Simulation summary

1. BaSeS2 (P-421m): r²SCAN band gap E_g neglecting spin-orbit coupling (r2SCAN) 1.59 eV
2. Sn3AsSCl (P21/m), 119Sn Mössbauer spectrum: r2SCAN+rVV10 average isomer shift relative to CaSnO3 or SnO2 3.28 mm/s
3. (001) Zr4CuSe4S4 surface (No. 216), 10.4 Å thick: r²SCAN electronic DOS in a window of about ±0.2 eV centered on the Fermi energy 0.303 states/eV per atom
4. Y2CI2 (R-3m), sheet, 1 layer: r2SCAN+D3(BJ) cleaving energy 0.3 J m-2
5. Ti(HPO3)2 (No. 147): r2SCAN+U+rVV10 average Bader volume of Ti 6.7 Å3, average Bader volume of H 8.5 Å3, average Bader volume of P 3.6 Å3, average Bader volume of O 15.7 Å3
6. Al2Te2Se (No. 44): r2SCAN+rVV10 magnetization M 0.0 μB/atom
7. TlInO2 (No. 155): HSE06 calculated E_g (direct) 2.87 eV, calculated band-gap energy (incl. SOC) 2.65 eV
8. CaFeRhGe2 (I-4m2): r²SCAN distance between the nearest iron and germanium atoms 2.45 angstrom, distance between the nearest rhodium and germanium atoms 2.45 angstrom, distance between the nearest calcium and germanium atoms 3.14 angstrom
9. Li2O2 (No. 187): r²SCAN (remark: signs depend on the cell's orientation) piezoelectric strain constant d22 -6.8 pC/N
10. K3V(O2)4 (No. 121): r2SCAN shifted to the HSE06 gap photon energy hν at the 1 per micron onset of direct absorption 3.29 eV, calculated onset–gap separation (E_onset − E_gap) 0.23 eV, photon energy hν at the 10 per micron onset of direct absorption 3.57 eV, coefficient of direct absorption for 589 nm light 0.00 per μm, theoretical maximum power conversion efficiency of a 0.5 μm thick solar cell from direct absorption 1.9 %
11. ordered Sr0.75Ca0.25HfO3 (No. 6): r²SCAN (remark: signs depend on the cell's orientation) r11 -1.00 pm/V, r62 0.65 pm/V, r42 -0.58 pm/V, r31 0.33 pm/V, r53 0.32 pm/V, r13 -0.28 pm/V
12. Ca2Pd6Sn (P-3m1): r²SCAN spectral reflectance R(λ) at 450 nm 52 %, spectral reflectance R(λ) at 550 nm 53 %, spectral reflectance R(λ) at 633 nm 59 %, spectral reflectance R(λ) at 650 nm 59 %